Calculated properties

Calculations on cubic ScZrRh$_2$ in Fm-3m, cubic with rev-vdW-DF2 yield a conventional cell volume of 272.9 Å³ and a number of atoms in the cell of 16.

With GGA-PBEsol, we obtain for trigonal Hg$_6$S$_5$Te in P3m1, trigonal a conventional cell volume (Z = 1) of 321.1 Å³.